{"compound": "9R-BaRuO3", "system": "double counting: fixed, bands: r2scan, kelvin: 600", "method": "r2SCAN+DMFT at 600 K with a fixed double counting, paramagnetic, with an assumed rate for phonons", "remark": "with mostly assumed scattering", "paramagnetic ρ_DMFT(600 K) [uOhm cm]": 376}